compound; symmetry; system; measured; method; remark; theoretical energy gap [eV]
MnFeSi; P-3m1; -; -; r²SCAN; -; 0.00
β-BaCu2S2; -; -1.5% biaxial strain in the (001) plane; unstrained BaCu2S2 (α, Pnma): band gap = 2.3 eV; PBE0; -; 2.03
antifluorite Li2S; Fm-3m, no. 225; -; -; GGA-PBE; -; 3.40
Ca5HO4; I4/m, no. 87; -; -; r2SCAN+rVV10; -; 0.00
TlI-type AgCl; Cmcm, no. 63; -; AgCl (phase not stated): band gap = 3.3 eV (single crystal, 4.2 K, indirect); HSE; -; 1.90
Li2TeCl6; P-31m, no. 162; -; -; r2SCAN+rVV10; -; 2.80
SrRh2BP; P4/nmm, no. 129; -; -; r²SCAN; -; 0.00
LaHo3S6 (lanthanum holmium sulfide); P2_1/m, no. 11; -; -; GW (G0W0 from r2SCAN); 4f levels left out; 2.33
LiMnAs (lithium manganese arsenide); P4/nmm, no. 129; -; -; GGA-PBE; -; 0.26
InTaO3 (indium tantalum oxide); Pm-3m, no. 221; -; -; HSE; -; 0.41
Tl2InReO6 (thallium indium rhenium oxide); Fm-3m, no. 225; -; -; HSE; -; 1.31
Ca3CdO4 (calcium cadmium oxide); Cmmm, no. 65; -1.5% uniaxial strain along [100], other dimensions held; -; GW (G0W0 from PBEsol); -; 4.28